DFT results

| Compound | Symmetry | Theory | Result |
|---|---|---|---|
| monoclinic CH₅NaO₆P₂ | P2₁/c, no. 14 | r2SCAN+rVV10 | energy above hull 30 meV/atom; cohesive energy 4.50 eV/atom; density 2.19 g/cm³ |
| KGeI2Cl | P21/m | r2SCAN+rVV10 | energy above hull 51 meV/atom; cohesive energy 2.89 eV/atom; density 3.53 g/cm³; formation energy with spin-orbit coupling -1.039 eV/atom |
| rhombohedral KCoF₆ | R3̄m, no. 166 | r2SCAN+U | energy above hull 0.0 meV/atom; density 3.21 g/cm³ |
| tetragonal Cd₅TeS₄ | I4̄m2, no. 119 | r2SCAN+rVV10 | energy above hull 23 meV/atom; cohesive energy 2.85 eV/atom; density 5.08 g/cm³; formation energy with spin-orbit coupling -0.706 eV/atom |